compound	symmetry	method	result
monoclinic ordered Sn0.25Ge0.375Si0.375	#6	SevenNet-0 (machine-learned potential)	unit-cell volume (8 atoms) 199.4 Å³
tetragonal RhSn4	#142	DFT (r2SCAN)	unit-cell volume (40 atoms) 928.8 Å³
tetragonal Tl2NpO4	#139	DFT (r2SCAN)	unit-cell volume (Z = 2) 260.7 Å³
cubic TaVMn2	#225	DFT (r2SCAN)	unit-cell volume (Z = 4) 206.7 Å³; volume per atom 12.92 Å³
cubic ordered Sc0.75In0.25N	#215	DFT (LDA)	unit-cell volume 113.7 Å³; number of atoms in the cell 8
orthorhombic Os2Pt	#63	DFT (r2SCAN)	unit-cell volume 173.5 Å³; number of formula units Z 4
orthorhombic BiPS4	#73	HSEsol	unit-cell volume 2261 Å³; number of formula units Z 16; volume per atom 23.55 Å³
ZrAs	P213	DFT (r2SCAN)	unit-cell volume (8 atoms) 154.1 Å³
monoclinic MgZn2CdTe4	#6	DFT (r2SCAN)	unit-cell volume (8 atoms) 251.8 Å³
tetragonal TiPt8	#139	DFT (PBEsol)	unit-cell volume 267.8 Å³; number of atoms in the cell 18; volume per atom 14.88 Å³
Sr2MnAl3O8	P21	PBE+U	unit-cell volume (Z = 2) 400.4 Å³
Si2C3	Imma	DFT (PBEsol)	unit-cell volume (Z = 4) 185.6 Å³
orthorhombic ZnSiPAs	#24	DFT (LDA)	unit-cell volume 312.6 Å³; number of atoms in the cell 16
monoclinic SrLaTaO5	#5	r2SCAN+rVV10	unit-cell volume 435.8 Å³; number of formula units Z 4; volume per atom 13.62 Å³
tetragonal BaCaAlAu2	#119	DFT (PBEsol)	unit-cell volume (10 atoms) 256.2 Å³; volume per atom 25.62 Å³
trigonal Nb3CuC2S2	#156	DFT (r2SCAN)	unit-cell volume 107.8 Å³; number of formula units Z 1